[r2SCAN+U+rVV10] Cs3LiCr2Cl9 (space group C2/m): ΔE_hull = 38 meV atom⁻¹, ρ_calc = 3.65 g/cm3
[r2SCAN+U+rVV10] Hg2CoBr6 (space group C2/c): ΔE_hull = 51 meV atom⁻¹, ρ_calc = 5.64 g/cm3, spin-orbit-corrected formation energy per atom = -0.533 eV per atom